Simulation summary

Q: What does r2SCAN with spin–orbit coupling give for electrons in 6R-CaGe2 [R-3m] (remark: The undoped crystal's own electrons and holes change the coefficient by 10 μV/K or more up to 10²¹ per cm³ at 300 K, up to 10²¹ at 600 K and up to 10²¹ at 900 K, and the second set's often at heavier doping and lower temperature too. Those values hang on the overlap, and on giving electrons and holes the same relaxation time. r2SCAN can close a real gap. HSE06 gives these bands no gap)?
A: The Seebeck coefficient S at T = 900 K and doping concentration 1e+18 cm⁻³ is -75 μV K⁻¹, the Seebeck coefficient S at T = 900 K and doping concentration 1e+19 cm⁻³ is -76 μV K⁻¹, the Seebeck coefficient S at T = 900 K and doping concentration 1e+20 cm⁻³ is -84 μV K⁻¹ and the Seebeck coefficient S at T = 900 K and doping concentration 1e+21 cm⁻³ is -99 μV K⁻¹.

Task: estimate the r2SCAN with spin–orbit coupling result for holes in cubic CdO2 [Pa-3].
Answer: Seebeck coefficient S at T = 900 K and doping concentration 1e+18 cm⁻³ 804 μV K⁻¹, Seebeck coefficient S at T = 900 K and doping concentration 1e+19 cm⁻³ 606 μV K⁻¹, Seebeck coefficient S at T = 900 K and doping concentration 1e+20 cm⁻³ 409 μV K⁻¹ and Seebeck coefficient S at T = 900 K and doping concentration 1e+21 cm⁻³ 225 μV K⁻¹

Task: estimate the r2SCAN with spin–orbit coupling result for holes in RbNbO3 [P-1] (remark: The holes are so heavy that they may hop rather than move in bands, which the calculation assumes).
Answer: Seebeck coefficient S at T = 900 K and doping concentration 1e+18 cm⁻³ 781 μV K⁻¹, Seebeck coefficient S at T = 900 K and doping concentration 1e+19 cm⁻³ 583 μV K⁻¹, Seebeck coefficient S at T = 900 K and doping concentration 1e+20 cm⁻³ 385 μV K⁻¹ and Seebeck coefficient S at T = 900 K and doping concentration 1e+21 cm⁻³ 189 μV K⁻¹

Q: What does r2SCAN with spin–orbit coupling give for holes in ZrGe2O6 [C2/c]?
A: The Seebeck coefficient S at T = 900 K and doping concentration 1e+18 cm⁻³ is 825 μV K⁻¹, the Seebeck coefficient S at T = 900 K and doping concentration 1e+19 cm⁻³ is 627 μV K⁻¹, the Seebeck coefficient S at T = 900 K and doping concentration 1e+20 cm⁻³ is 429 μV K⁻¹ and the Seebeck coefficient S at T = 900 K and doping concentration 1e+21 cm⁻³ is 234 μV K⁻¹.

Q: What does r2SCAN with spin–orbit coupling give for electrons in Ag3Sc(PO4)2 [C2/m]?
A: The Seebeck coefficient S at T = 900 K and doping concentration 1e+18 cm⁻³ is -580 μV K⁻¹, the Seebeck coefficient S at T = 900 K and doping concentration 1e+19 cm⁻³ is -382 μV K⁻¹, the Seebeck coefficient S at T = 900 K and doping concentration 1e+20 cm⁻³ is -195 μV K⁻¹ and the Seebeck coefficient S at T = 900 K and doping concentration 1e+21 cm⁻³ is -60 μV K⁻¹.

Task: estimate the r2SCAN with spin–orbit coupling result for electrons in Ba2Hf3O8 [C2/m].
Answer: Seebeck coefficient S at T = 900 K and doping concentration 1e+18 cm⁻³ -727 μV K⁻¹, Seebeck coefficient S at T = 900 K and doping concentration 1e+19 cm⁻³ -529 μV K⁻¹, Seebeck coefficient S at T = 900 K and doping concentration 1e+20 cm⁻³ -334 μV K⁻¹ and Seebeck coefficient S at T = 900 K and doping concentration 1e+21 cm⁻³ -155 μV K⁻¹

Q: What does HSE06 with spin–orbit coupling give for electrons in Ca2Ge7O16 [P-4b2]?
A: The Seebeck coefficient S at T = 900 K and doping concentration 1e+18 cm⁻³ is -515 μV K⁻¹, the Seebeck coefficient S at T = 900 K and doping concentration 1e+19 cm⁻³ is -319 μV K⁻¹ and the Seebeck coefficient S at T = 900 K and doping concentration 1e+20 cm⁻³ is -141 μV K⁻¹.

Task: estimate the r2SCAN with spin–orbit coupling result for electrons in Ag2CdGeTeSe3 [Cm] (remark: The undoped crystal's own electrons and holes change the coefficient by 10 μV/K or more up to 10¹⁸ per cm³ at 600 K and up to 10¹⁹ at 900 K, and the second set's often at heavier doping and lower temperature too. Those values hang on the gap, and on giving electrons and holes the same relaxation time. r2SCAN usually makes a gap too narrow. HSE06 gives these bands a gap of 0.65 eV).
Answer: Seebeck coefficient S at T = 900 K and doping concentration 1e+18 cm⁻³ -89 μV K⁻¹, Seebeck coefficient S at T = 900 K and doping concentration 1e+19 cm⁻³ -121 μV K⁻¹ and Seebeck coefficient S at T = 900 K and doping concentration 1e+20 cm⁻³ -100 μV K⁻¹

Task: estimate the HSE06 with spin–orbit coupling result for electrons in Ca2ZrTiO6 [P2_1/c].
Answer: Seebeck coefficient S at T = 900 K and doping concentration 1e+18 cm⁻³ -779 μV K⁻¹, Seebeck coefficient S at T = 900 K and doping concentration 1e+19 cm⁻³ -581 μV K⁻¹, Seebeck coefficient S at T = 900 K and doping concentration 1e+20 cm⁻³ -385 μV K⁻¹ and Seebeck coefficient S at T = 900 K and doping concentration 1e+21 cm⁻³ -197 μV K⁻¹

Task: estimate the HSE06 with spin–orbit coupling result for electrons in CuMo2SbO8 [C2/c].
Answer: Seebeck coefficient S at T = 900 K and doping concentration 1e+18 cm⁻³ -777 μV K⁻¹, Seebeck coefficient S at T = 900 K and doping concentration 1e+19 cm⁻³ -586 μV K⁻¹, Seebeck coefficient S at T = 900 K and doping concentration 1e+20 cm⁻³ -388 μV K⁻¹ and Seebeck coefficient S at T = 900 K and doping concentration 1e+21 cm⁻³ -194 μV K⁻¹

Task: estimate the HSE06 with spin–orbit coupling result for electrons in RbSr(CO3)F [P-6m2].
Answer: Seebeck coefficient S at T = 900 K and doping concentration 1e+18 cm⁻³ -563 μV K⁻¹, Seebeck coefficient S at T = 900 K and doping concentration 1e+19 cm⁻³ -366 μV K⁻¹ and Seebeck coefficient S at T = 900 K and doping concentration 1e+20 cm⁻³ -179 μV K⁻¹

Q: What does r2SCAN with spin–orbit coupling give for electrons in SrHfSiO5 [C2/c]?
A: The Seebeck coefficient S at T = 900 K and doping concentration 1e+18 cm⁻³ is -646 μV K⁻¹, the Seebeck coefficient S at T = 900 K and doping concentration 1e+19 cm⁻³ is -449 μV K⁻¹, the Seebeck coefficient S at T = 900 K and doping concentration 1e+20 cm⁻³ is -260 μV K⁻¹ and the Seebeck coefficient S at T = 900 K and doping concentration 1e+21 cm⁻³ is -117 μV K⁻¹.